rev-vdW-DF2 run on Ga1 La1 Pd1 [P31m] finished: density of states within about 0.4 eV of the Fermi level = 0.617 states/eV per atom
r²SCAN+D3(BJ) run on C6F8O4 [P-1], at 3 GPa (remark: without LO-TO splitting) finished: highest zone-center phonon = 1824 cm-1
r2SCAN meta-GGA run on o-triiron boride finished: magnetic moment = 1.8 μB/atom
r2SCAN meta-GGA run on Fe3 Zn5(221) slab [Cmmm] finished: work function = 4.6 eV
DFT (PBEsol) run on Ca1 Ir1 Sn1 [P4/nmm] finished: volume = 23 Å³/atom
r²SCAN+U run on TlUBr4 [C2/c] finished: electron density of states mass = 2.4 m_e, effective density of conduction states at 300 K = 9.4e+19 per cm³, distance to the next conduction band of its spin = 1.45 eV, distance to the conduction bottom of the other spin = 1.21 eV, hole mass = 0.30 m_e, hole density of states mass = 1.2 m_e
r2SCAN meta-GGA run on Cs2 O8 P2 Ti1 [P2_12_12_1] finished: electron effective mass = 12.00 m_e
r²SCAN+rVV10 run on Cu1 Ge1 In1 Se4 [I-4] finished: density = 5.35 g/cm³, energy above competing phases = -4 meV/atom, cohesive energy = 3.53 eV/atom
HSE06 hybrid DFT run on Al6 Ga3 Hf2 Zr1 [Fmmm], at p = 6 GPa finished: lowest optical phonon at the zone centre (negative if imaginary) = 80.24 cm⁻¹
r2SCAN meta-GGA run on B2 iron monosilicide finished: mean on site force constant (Fe) = 273 N/m, mean on site force constant (Si) = 209 N/m
HSE06 hybrid DFT run on β-Ca3Al2N4, Mn-on-Al substitution finished: transition level above valence band (+2/+1) = 0.83 eV, transition level below conduction band (+2/+1) = 2.92 eV, transition level above valence band (+1/0) = 1.29 eV, transition level below conduction band (+1/0) = 2.46 eV, transition level above valence band (0/-1) = 1.82 eV, transition level below conduction band (0/-1) = 1.93 eV
PET-OMAD-S (machine-learned potential) run on Ag2 K1 [Imma] finished: lowest optical phonon at the zone centre (negative if imaginary) = 43.84 cm⁻¹